Simulation summary

According to r²SCAN+U, Ni₂SiP₄O₁₄ (C2/c, no. 15) has a Ni 3d PDOS per atom integrated over occupied states of 8.2, a centre of gravity of the occupied Ni 3d states with respect to the top of the valence band of -2.08 eV, a Si 3p PDOS per atom integrated over occupied states of 0.9, a centre of gravity of the occupied Si 3p states with respect to the top of the valence band of -6.99 eV, a P 3p PDOS per atom integrated over occupied states of 1.1 and a centre of gravity of the occupied P 3p states with respect to the top of the valence band of -6.05 eV.